{"compound": "SrNiCuSi", "space_group": "P-3m1", "method": "DFT (r2SCAN)", "density of states at the Fermi level [per eV per atom]": 0.38}
{"compound": "wolframite-type NiMoO4", "space_group": "P2/c", "system": "-1% biaxial strain in the (001) plane", "method": "hybrid DFT (HSE06)", "remark": "not the ground state", "volume [Å^3/atom]": 10.4}
{"compound": "CsAlTe2", "space_group": "Immm", "method": "MS1", "calculated minimum direct band gap [eV]": 2.619}
{"compound": "Hf2CoIn", "space_group": "P4/mmm", "system": "spins ferromagnetic", "method": "DFT-PBEsol", "density of states within about 0.4 eV of the Fermi energy [states/eV per atom]": 0.928, "spin polarization near the Fermi level [%]": 1.50, "largest atomic spin magnetic moment [μB]": 0.746}
{"compound": "strontium hafnate (010) (Pnma) deposited on copper cadmium tin sulfide (001) (I-42m)", "method": "r²SCAN+rVV10", "W_sep [J m⁻²]": 0.959, "shortest nearest-neighbor distance across the interface [Å]": 1.98, "dipole potential step across the interface [eV]": 0.00995}
{"compound": "Sc5Co4Pd", "space_group": "P4/mmm", "system": "-3% biaxial strain in the (001) plane, other dimensions held", "method": "N12", "remark": "doubtful", "strain energy Es [meV/atom]": 26.88}
{"compound": "AgOsCl6", "space_group": "P42/m", "method": "DFT (r2SCAN)", "hole eff. mass (ab plane) [mₑ]": 7.7, "c-axis hole effective mass [mₑ]": 5.2}
{"compound": "C8H40N4O16P4", "space_group": "P21/c", "method": "r²SCAN+rVV10", "E_hull [meV/atom]": 60, "crystal binding energy relative to isolated atoms [eV/atom]": 4.13, "ρ_calc [g/cm³]": 1.65}
{"compound": "SrPaNbO6", "space_group": "P-31c", "method": "r²SCAN shifted to the HSE06 gap", "long-wavelength limit of the optical refractive index n∞": 1.99, "ε_inf": 3.95, "n at 589 nm": 2.03, "Δn (long-wavelength limit)": 0.191, "Δn(589 nm)": 0.211, "Abbe no.": 30}
{"compound": "SrAl2Se2S2", "space_group": "Cccm", "method": "r²SCAN+rVV10", "energy offset between the first and second valence bands [eV]": 0.14}
{"compound": "CuAl3P2Se2", "space_group": "P-4m2", "system": "+1% biaxial strain in the (001) plane", "method": "DFT-PBEsol", "strain energy Es [meV/atom]": 1.331, "mean in-plane stress σ∥ (positive = tensile) [GPa]": 1.014}
{"compound": "praseodymium oxybromide", "space_group": "P4/nmm", "system": "Cl_O, in the growth that favours it most", "method": "r²SCAN+rVV10 with HSE06 band edges", "remark": "further charges may be stable", "charge-state +1 formation energy (EF at the VB maximum) [eV]": -2.59, "charge-state 0 formation energy (EF at the VB maximum) [eV]": 2.49}
{"compound": "CoNi3Al2", "space_group": "P2/m", "method": "DFT (r2SCAN)", "lowest optical phonon frequency at Γ (imaginary shown as negative) [1/cm]": 111.6}
{"compound": "La3Sc2Zn3", "space_group": "Immm", "method": "DFT (r2SCAN)", "density of states at the Fermi level [per eV per atom]": 0.96}
{"compound": "TiCoRhIr", "space_group": "Pmmm", "method": "DFT (r2SCAN)", "absorptive part of the interband relative permittivity at 0.5 eV": 57, "absorptive part of the interband relative permittivity at 0.75 eV": 47, "absorptive part of the interband relative permittivity at 1 eV": 48, "absorptive part of the interband relative permittivity at 1.25 eV": 38, "absorptive part of the interband relative permittivity at 1.5 eV": 35, "absorptive part of the interband relative permittivity at 2 eV": 37}
{"compound": "gittinsite (CaZrSi2O7)", "system": "N_O, site 2b at 0 0.23 0.5, in the growth that favours it most", "method": "r²SCAN with HSE06 band edges", "charge-state 0 formation energy (EF at the VB maximum) [eV]": 2.22, "charge-state -1 formation energy (EF at the VB maximum) [eV]": 4.74}
{"compound": "PbCdI4", "space_group": "I41/a", "method": "r²SCAN+rVV10", "net magnetic moment μ [μ_B/atom]": 0.00}
{"compound": "Fe4PdAl5", "space_group": "P4/mmm", "method": "DFT (r2SCAN)", "shear modulus G [GPa]": 83.8, "elastic modulus (E) [GPa]": 205, "Poisson ratio": 0.22, "ρ_calc [g/cm³]": 6.08, "hydrostatic bulk modulus [GPa]": 122, "universal anisotropy factor AU": 1.1}
{"compound": "Zr2NiPdAg2In2", "space_group": "P-4m2", "method": "DFT (r2SCAN)", "mean interband ε″ (800–2500 nm)": 28}
{"compound": "largely disordered NiTi gate on a-HfSiO4", "method": "r²SCAN with HSE06 band edges", "remark": "a learned potential made the glass; doubtful", "hole Schottky barrier [eV]": 4.604}
{"compound": "SrBi4Cu3O12", "space_group": "Im-3", "method": "hybrid DFT (HSE06)", "calculated energy band gap [eV]": 0.00}
{"compound": "HfTa3O6", "space_group": "R-3", "method": "DFT (r2SCAN)", "net magnetic moment μ [μ_B/atom]": 0.00}
{"compound": "MnCo", "space_group": "Cm", "method": "DFT (r2SCAN)", "net magnetic moment μ [μ_B/atom]": 0.00}
{"compound": "La2Ir4CuAs3", "space_group": "P-4m2", "method": "DFT (r2SCAN)", "E_form [eV/atom]": -0.80}
{"compound": "Na2CaMoF8", "space_group": "Pmmm", "method": "r²SCAN+U shifted to the HSE06 gap", "long-wavelength limit of the optical refractive index n∞": 1.57, "ε_inf": 2.46, "n at 589 nm": 1.59, "Δn (long-wavelength limit)": 0.029, "Δn(589 nm)": 0.034, "Abbe no.": 43}
{"compound": "Ba2CdNpS5", "space_group": "Cmc21", "method": "hybrid DFT (HSE06)", "calculated energy band gap [eV]": 2.25}
{"compound": "Sr(OH)2·H2O", "space_group": "Pmc21", "method": "r²SCAN and r²SCAN+rVV10", "highest infrared-active longitudinal optical mode frequency [1/cm]": 3778}
{"compound": "Cs2Rb2CdP2", "space_group": "R-3m", "method": "r²SCAN+rVV10", "density-of-states mass of conduction electrons [mₑ]": 0.31, "effective density of states in the conduction band at 300 K [per cm³]": 4.3e+18, "spacing of the two lowest CBs [eV]": 1.42, "hole mass [mₑ]": 1.6, "density-of-states mass md* for holes [mₑ]": 3.2, "effective DOS Nv (T = 300 K) [per cm³]": 1.4e+20}
{"compound": "Al2SbAs", "space_group": "P-4m2", "system": "C_Sb", "method": "hybrid DFT (HSE06)", "(−1/0) defect level above the top of the valence band [eV]": 0.05, "(−1/0) defect level below the bottom of the conduction band [eV]": 1.34}
{"compound": "Cs3AuH4", "space_group": "Imm2", "method": "r²SCAN+rVV10", "E_form [eV/atom]": -0.25}
{"compound": "Na2BaCoV2O8", "space_group": "P-3", "method": "r²SCAN+U", "effective DOS Nv (T = 300 K) [per cm³]": 9.8e+19, "E(VB) − E(VB−1) in the spin channel of the valence-band maximum [eV]": 0.10, "energy spacing ΔE between the α- and β-spin valence-band tops [eV]": 0.54}
{"compound": "K2LiMnP2", "space_group": "Ibam", "method": "DFT (r2SCAN)", "main component Vzz of the EFG tensor at K [×10²¹ V/m²]": -0.60, "quadrupole asymmetry parameter for potassium": 0.19, "magnitude of CQ(K) [MHz]": 0.872, "maximum potassium nuclear quadrupole resonance (NQR) frequency [MHz]": 0.438, "main component Vzz of the EFG tensor at Li [×10²¹ V/m²]": 0.14, "quadrupole asymmetry parameter for lithium": 0.22}